Simulation summary

Q: What does r²SCAN give for CuIrLa2Pd (space group P4/nmm)?
A: The Fermi-level DOS including spin-orbit effects is 0.36 per eV per atom.

Q: What does r²SCAN give for silver zinc phosphate (space group P21/c)?
A: The electron Fröhlich parameter αe is 2.56, the Eb (electron polaron) is 117 meV, the electron effective mass including polaronic renormalisation is 0.80 m_e and the average LO phonon energy is 44 meV.

Task: estimate the GAM result for Co4HfSc3 (space group Pmmm) (no spin).
Answer: density of states within about 0.4 eV of the Fermi energy 0.688 states/eV per atom

Q: What does r²SCAN+rVV10 with HSE06 band edges give for Sb substituting for Se in delta-gallium selenide (site 2b at 1/3 2/3 0.61)?
A: The acceptor ionization energy (-/0) is 0.13 eV and the (-/0) level's depth below the conduction band minimum is 1.73 eV.

Task: estimate the r²SCAN+rVV10 result for ClHgIn (space group I4/mmm).
Answer: Cl quadrupolar coupling magnitude 0.473 MHz and maximum chlorine nuclear quadrupole resonance (NQR) frequency 0.236 MHz

Task: estimate the r²SCAN result for Ag4F3 (space group Amm2).
Answer: reflectivity at 450 nm 19 %, reflectivity at 550 nm 17 %, reflectivity at 633 nm 30 % and reflectivity at 650 nm 31 %

Q: What does r²SCAN give for CuZrF6 (space group P-1)?
A: The average electron effective mass is 28.00 m_e.

Task: estimate the r²SCAN result for SrCa2Mg (space group P4mm).
Answer: L* (CIELAB colour) 83, CIELAB a* 4, CIELAB b* (+ yellow, − blue) 9 and CIELAB chroma C* 10

Task: estimate the r²SCAN result for CdCu2S3SeSi (space group Cm) (at 600 K).
Answer: third- to second-order force ratio F3/F2 in percent at classical thermal displacements 29, percent of heat-carrying phonon scattering due to four-phonon processes 25 and percentage contribution of tunneling to thermal conductivity 10

Q: What does r²SCAN+rVV10 with HSE06 band edges give for P63mc AlN(10-10) on P2/c Lu2WO6(101), fit 3?
A: The barrier height for holes going from AlN to Lu2WO6 is 2.10 eV and the barrier height for electrons going from Lu2WO6 to AlN is 3.00 eV.

Task: estimate the r²SCAN+D4 result for In3AlAs4 (space group R3m) (+2.4% uniaxial strain along [11-20]).
Answer: V/N 27.0 Å3/atom

Q: What does r²SCAN give for BiF6RbTl2 (space group P21/c)?
A: The Vzz at the Bi nucleus is -7.04 ×10²¹ V/m², the electric field gradient asymmetry η at the bismuth nucleus is 0.82, the Bi quadrupolar coupling magnitude is 71.9 MHz and the maximum bismuth nuclear quadrupole resonance (NQR) frequency is 11.3 MHz.

Task: estimate the r²SCAN result for In2Pd9Pt (space group P4/mmm).
Answer: bandgap calculated with spin–orbit coupling (SOC) 0.00 eV

Q: What does r²SCAN give for FrGaO2 (space group Ima2)?
A: The average Bader volume of Fr is 33.2 Å³, the average Bader volume of Ga is 8.5 Å³ and the average Bader volume of O is 16.2 Å³.

Q: What does r²SCAN give for B2CaLaNi2Pt6 (space group Cmmm)?
A: The modulus of rigidity (G) is 75.1 GPa, the Young's modulus is 197 GPa, the Poisson's ratio is 0.31, the volumetric mass density is 13.3 g/cm³, the K is 171 GPa and the elastic anisotropy index Aᵁ is 0.17.

Task: estimate the r²SCAN result for Co9Al7 (space group Pm-3m).
Answer: modulus of rigidity (G) 120 GPa and Young's modulus 295 GPa

Q: What does r²SCAN give for CoNiRhV (space group Pmmm) (on the lattice of VRhCoPt) (remark: doubtful)?
A: The net spin moment is 0.21 μ_B/atom.

Task: estimate the r²SCAN+rVV10 shifted to the HSE06 gap result for C10H9ClN2O (space group P-1).
Answer: static refractive index n(0) 1.83, clamped-ion dielectric permittivity ε(∞) 3.34, real part of the complex refractive index at 589 nm 1.89, birefringence Δn at long wavelengths 0.485, birefringence at a wavelength of 589 nm 0.563 and reciprocal dispersive power 18

Q: What does HSE give for Ba3Br2Gd2O5 (space group I4/mmm)?
A: The calculated lowest direct bandgap is 4.87 eV.

Task: estimate the r²SCAN result for KS2Y (space group R-3m) (+2% biaxial strain in the (11-20) plane).
Answer: lattice parameter c 22.38 Å, volumetric mass density 2.991 g/cm³, mean distance to the closest neighbouring atom 2.884 Å, shortest K–X distance (X in the first shell) 3.228 Å, d_max from K to its first coordination shell 3.273 Å and perpendicular strain ε⊥ along the (11-20) normal -0.958 %
Experiment gives unstrained KS2Y (α-NaFeO2 type, R-3m) a = 4.022, c = 21.85 Å.

Q: What does r²SCAN+rVV10 give for KSr2USe5 (space group Immm)?
A: The ΔE to next VB (same spin) is 0.37 eV.

Q: What does r²SCAN give for ordered Mg1.5Zn3.5Au (space group R-3m)?
A: The modulus of rigidity (G) is 44.1 GPa, the Young's modulus is 113 GPa, the Poisson's ratio is 0.29, the volumetric mass density is 7.78 g/cm³, the K is 88.2 GPa and the elastic anisotropy index Aᵁ is 0.16.

Task: estimate the HSE06+SOC result for holes in Y2ZnO4 (space group C2/m).
Answer: maximum power factor per unit relaxation time (PF/τ) at 300 K 6.4 ×10¹⁰ W/(m K² s) and maximum power factor per unit relaxation time (PF/τ) at 600 K 13 ×10¹⁰ W/(m K² s)

Q: What does GGA-PBEsol give for a (100)-oriented surface of Au2Sc2Zn3 (space group C2/m) (13.2 Å film)?
A: The density of states within about 0.2 eV of the Fermi energy is 0.640 states/eV per atom.

Task: estimate the r²SCAN result for a (001)-oriented surface of MnNi5Zn6 (space group Immm) (11.3 Å film).
Answer: WF 4.47 eV

Q: What does HSEsol give for a (10-11)-oriented surface of Ni2Sn3 (space group R-3c) (10.5 Å film) (remark: doubtful: it includes the strain energy of another functional's geometry)?
A: The surface energy per unit area is 1.17 J/m^2.

Task: estimate the r²SCAN result for LaCuZnP2 (space group P3m1).
Answer: static dielectric constant ε0 25.9

Task: estimate the r²SCAN result for Ag4CaGa2 (space group P42/mnm).
Answer: modulus of rigidity (G) 26 GPa and Young's modulus 71 GPa

Task: estimate the GGA-PBEsol result for CoHfNiSi3 (space group R3m) (+1% biaxial strain in the (0001) plane).
Answer: minimum optical phonon frequency ω_min at the Γ point (imaginary modes negative) 106.4 1/cm

Task: estimate the r²SCAN result for Na2Se4SnZn (space group I-42m) (remark: doubtful).
Answer: static dielectric constant ε0 7.7

Task: estimate the optB86b-vdW result for SSeSi (space group Ima2) (at 8 GPa).
Answer: V/N 20.1 Å3/atom

Q: What does r²SCAN give for Y6CuAl5 (space group Cmmm)?
A: The Vzz at the Cu nucleus is 0.21 ×10²¹ V/m², the electric field gradient asymmetry η at the copper nucleus is 0.61, the Cu quadrupolar coupling magnitude is 1.12 MHz and the maximum copper nuclear quadrupole resonance (NQR) frequency is 0.594 MHz.